First-principles data

Sc₄Ag₃AcO₁₂ in Im3̄
functional: r2SCAN
field gradient Vzz (Ac): 0.00 ×10²¹ V/m²
field gradient Vzz (O): 11.2 ×10²¹ V/m²
field gradient's asymmetry (O): 0.14
quadrupole coupling size (O): 6.96 MHz
highest NQR line (O): 2.08 MHz

MgTl₆I₂Br₆ in Fm3̄m
functional: r2SCAN+rVV10
field gradient Vzz (Tl): 11.2 ×10²¹ V/m²
field gradient's asymmetry (Tl): 0.87
field gradient Vzz (Mg): 0.00 ×10²¹ V/m²
field gradient Vzz (I): 0.00 ×10²¹ V/m²
field gradient Vzz (Br): 4.58 ×10²¹ V/m²
field gradient's asymmetry (Br): 0.00

EuFr₂Cl₄ in I4/mmm
functional: r2SCAN+rVV10
field gradient Vzz (Fr): -6.81 ×10²¹ V/m²
field gradient's asymmetry (Fr): 0.00
field gradient Vzz (Eu): -1.51 ×10²¹ V/m²
field gradient's asymmetry (Eu): 0.00
quadrupole coupling size (Eu): 33.0 MHz
highest NQR line (Eu): 9.90 MHz

Fe₂ZrSiC in Cmcm
functional: r2SCAN
field gradient Vzz (Zr): 5.37 ×10²¹ V/m²
field gradient's asymmetry (Zr): 0.16
quadrupole coupling size (Zr): 22.9 MHz
highest NQR line (Zr): 6.83 MHz
field gradient Vzz (Fe): 2.39 ×10²¹ V/m²
field gradient's asymmetry (Fe): 0.73